We ran r2SCAN on indium trifluoride (InF3) (R-3c) and found that its vibrational entropy (50 K) is 10.8 J/(mol K), its vibrational entropy (100 K) is 33.6 J/(mol K), its vibrational entropy (200 K) is 75.2 J/(mol K), its vibrational entropy (298 K) is 106.8 J/(mol K), its vibrational entropy (600 K) is 170.4 J/(mol K) and its vibrational entropy (1000 K) is 220.0 J/(mol K). Experimentally, it has a standard entropy of 110 J/(mol K) (298 K).
We ran r2SCAN+U on Fe3O2(PO4)2 (P21/c) and found that its vibrational entropy (50 K) is 14 J/(mol K), its vibrational entropy (100 K) is 56 J/(mol K), its vibrational entropy (200 K) is 158 J/(mol K), its vibrational entropy (298 K) is 248 J/(mol K), its vibrational entropy (600 K) is 453 J/(mol K) and its vibrational entropy (1000 K) is 628 J/(mol K).
We ran r2SCAN on LaSi3N5 (P2_12_12_1) and found that its vibrational entropy (50 K) is 6.3 J/(mol K), its vibrational entropy (100 K) is 26.1 J/(mol K), its vibrational entropy (200 K) is 72.9 J/(mol K), its vibrational entropy (298 K) is 118.8 J/(mol K), its vibrational entropy (600 K) is 234.9 J/(mol K) and its vibrational entropy (1000 K) is 338.4 J/(mol K).
When HgCd5O6 (C2/m) is calculated with r2SCAN, the vibrational entropy (50 K) is 36 J/(mol K), the vibrational entropy (100 K) is 115 J/(mol K), the vibrational entropy (200 K) is 254 J/(mol K), the vibrational entropy (298 K) is 356 J/(mol K), the vibrational entropy (600 K) is 553 J/(mol K) and the vibrational entropy (1000 K) is 703 J/(mol K).
We ran r2SCAN+rVV10 on Rb2SnSbH (P2_1/m) and found that its vibrational entropy (50 K) is 50.5 J/(mol K), its vibrational entropy (100 K) is 105.0 J/(mol K), its vibrational entropy (200 K) is 171.0 J/(mol K), its vibrational entropy (298 K) is 213.0 J/(mol K), its vibrational entropy (600 K) is 292.0 J/(mol K) and its vibrational entropy (1000 K) is 353.0 J/(mol K).
When Cs2Li2GeO4 (P-1) is calculated with r2SCAN, the vibrational entropy (50 K) is 36.0 J/(mol K), the vibrational entropy (100 K) is 84.6 J/(mol K), the vibrational entropy (200 K) is 167.4 J/(mol K), the vibrational entropy (298 K) is 233.1 J/(mol K), the vibrational entropy (600 K) is 370.8 J/(mol K) and the vibrational entropy (1000 K) is 480.6 J/(mol K).
When Ba2CrO4 (P21/c) is calculated with r2SCAN+U, the vibrational entropy (50 K) is 23.8 J/(mol K), the vibrational entropy (100 K) is 69.3 J/(mol K), the vibrational entropy (200 K) is 143.5 J/(mol K), the vibrational entropy (298 K) is 198.1 J/(mol K), the vibrational entropy (600 K) is 307.3 J/(mol K) and the vibrational entropy (1000 K) is 393.4 J/(mol K).
We ran r2SCAN on SrAgO2 (C2/m) and found that its vibrational entropy (50 K) is 12.4 J/(mol K), its vibrational entropy (100 K) is 36.0 J/(mol K), its vibrational entropy (200 K) is 78.0 J/(mol K), its vibrational entropy (298 K) is 110.4 J/(mol K), its vibrational entropy (600 K) is 174.4 J/(mol K) and its vibrational entropy (1000 K) is 224.4 J/(mol K).